1. Cs2TlCl5 (cesium thallium chloride) (space group P4/mmm, no. 123): r2SCAN meta-GGA magnetic moment per formula unit 0.00 μB
2. Tc2MoLa4LiO12 (space group P-1, no. 2): HSE06 hybrid DFT magnetic moment per formula unit 3.0 μB
3. Fe3NiB2 (iron nickel boride) (space group Fmm2, no. 42): revTPSS magnetic moment per formula unit 6.33 μB
4. Ag7Te3S (space group Cm, no. 8): r²SCAN+rVV10 magnetic moment per formula unit 0.00 μB
5. FeCrV2O8 (iron chromium vanadium oxide) (space group Pmma, no. 51): r²SCAN+U magnetic moment per formula unit 0.00 μB
6. HgPb2O2Cl2 (space group C2/m, no. 12): HSE06 hybrid DFT magnetic moment per formula unit 0.00 μB
7. K2SiAs2 (space group Ibam, no. 72): r²SCAN+rVV10 magnetic moment per formula unit 0.00 μB
8. Na2BaWF8 (sodium barium tungsten fluoride) (space group P-1, no. 2): r²SCAN+U magnetic moment per formula unit 0.00 μB
9. CrCsSb2S7 (space group C2, no. 5): DFT-LDA (remark: another spin order may be lower) magnetic moment per formula unit 3.00 μB
10. Sr3Mo2Se7 (strontium molybdenum selenide) (space group I4/mmm, no. 139): TPSS (remark: another spin order may be lower) magnetic moment per formula unit 3.25 μB
11. Sr6CuAg intermetallic (space group P-31c, no. 163): r2SCAN meta-GGA magnetic moment per formula unit 0.00 μB
12. URhAl (space group P-62m): r2SCAN meta-GGA (remark: other calculations of this phase find no net moment) magnetic moment per formula unit 2.20 μB
13. Y4CoTe (yttrium cobalt telluride) (space group Pnma, no. 62): r2SCAN meta-GGA magnetic moment per formula unit 0.00 μB
14. VNbO4 (space group P-4m2): DFT (PBEsol) (remark: another spin order may be lower) magnetic moment per formula unit 1.98 μB
15. LuCoC2 (space group Amm2): DFT (PBE) magnetic moment per formula unit 0.00 μB
16. LaAsS (space group Pnma): r²SCAN+rVV10 magnetic moment per formula unit 0.00 μB
17. TiVBr6 (titanium vanadium bromide) (space group P4_2/m, no. 84): r²SCAN+U+rVV10 magnetic moment per formula unit 0.00 μB
18. Mg2GaNbO6 (magnesium gallium niobium oxide) (space group R3, no. 146): r2SCAN meta-GGA magnetic moment per formula unit 0.00 μB
19. Cd2ZnBeTe4 (cadmium zinc beryllium telluride) (space group I-4, no. 82): DFT (PBEsol) magnetic moment per formula unit 0.00 μB
20. Sr2Bi2Se5 (strontium bismuth selenide) (space group P-3m1, no. 164): r²SCAN+rVV10 magnetic moment per formula unit 0.00 μB
21. BiTlSiTe4 (space group I222, no. 23): r2SCAN meta-GGA magnetic moment per formula unit 0.00 μB
22. D019 Co3Mo: WC (remark: other calculations of this phase find no net moment) magnetic moment per formula unit 0.91 μB
23. ScCo2 intermetallic (space group Fd-3m, no. 227): r2SCAN meta-GGA magnetic moment per formula unit 2.17 μB
24. Ba7OTe6 (space group R-3, no. 148): r²SCAN+rVV10 magnetic moment per formula unit 0.00 μB
25. GeNb2O7 (space group Pnma, no. 62): r²SCAN+rVV10 magnetic moment per formula unit 0.00 μB
26. Ti5Cu8Zn3 intermetallic (space group Pm-3m, no. 221): DFT (PBEsol) magnetic moment per formula unit 2.30 μB
27. SnBi intermetallic (space group R3m, no. 160): r²SCAN+rVV10 magnetic moment per formula unit 0.00 μB
28. Na2CdSe2 (sodium cadmium selenide) (space group P-4m2, no. 115): r²SCAN+rVV10 magnetic moment per formula unit 0.00 μB
29. MnWO4 (manganese tungstate) (space group P2/c, no. 13): r²SCAN+U magnetic moment per formula unit 0.00 μB
30. MnAuNiIn (space group P42/mmc): DFT-LDA (remark: another spin order may be lower) magnetic moment per formula unit 3.75 μB
31. Li2MnTa3O8 (lithium manganese tantalum oxide) (space group R3m, no. 160): PW91 (remark: another spin order may be lower) magnetic moment per formula unit 4.30 μB
32. LuTi2Mn3 (space group P4/mmm): r²SCAN+SOC (remark: doubtful; another spin order may be lower) magnetic moment per formula unit 4.71 μB